Calculated properties

crystal & symmetry & functional & states at the Fermi level [per eV per atom] \\
\hline
Ti2NbZn & P4/mmm & r²SCAN & 0.76 \\
Sr2Rh3PtSn4 & P-4m2 & r²SCAN & 0.71 \\
LaMg4Co & Pmma & r²SCAN & 0.46 \\
Th3Au4 & R-3 & r²SCAN & 0.89 \\
HfTiRh2 & Cmcm & r²SCAN & 0.76 \\
UPuFeRu & F-43m & r²SCAN & 0.88 \\
La2MgRh3Ga4 & P-4m2 & r²SCAN & 0.72 \\
Ba4PtAu & P4/mmm & r²SCAN & 0.54 \\